Simulation summary

hexagonal lanthanum(III) oxide (La2O3) by DFT-r2SCAN -> entropy at 298.15 K 130.50 J/(mol K); vs measured: standard entropy 127.32 J/(mol K) (298 K)
SrCoIrAs2 in I-4m2 by DFT-r2SCAN -> energy above hull 50 meV/atom, cohesive energy 4.52 eV/atom, states at Fermi level 0.43 per eV per atom, unenhanced Sommerfeld coefficient 5.10 mJ/(mol K²), density 8.32 g/cm³, formation energy with spin-orbit coupling -0.640 eV/atom